Calculated properties

## Sn4Sr (Imma)
r²SCAN results
spectral extent of optical hyperbolicity: 0.00 eV
⟨ε_2^inter⟩ (800–2500 nm): 66

## B1 MgSe, strained +3.6% in shear between [110] and [001]
GGA-PBEsol results
lowest zone-center optical phonon frequency (negative if imaginary): 189.4 cm-1
lattice thermal conductivity (κ_xx + κ_yy + κ_zz)/3 at 300 K: 10.48 W m-1 K-1
average κ_L at 300 K (isotopically pure): 10.79 W m-1 K-1

## PdAlCr4S8 (I-4m2)
r²SCAN results
net magnetic moment μ: 0.0 μB/atom

## Pt6YCa5 (Cmmm)
r²SCAN results
bare plasma frequency ω_pl: 4.36 eV
Fermi-surface rms average of v_F: 9.27 ×10⁵ m/s
resistivity–mean free path product (ρλ): 25.4 ×10⁻¹⁶ Ω m²
min. plasma freq.: 4.29 eV
ω_p,max: 4.47 eV
resistivity scaling figure of merit ρλ for the best axis: 24.5 ×10⁻¹⁶ Ω m²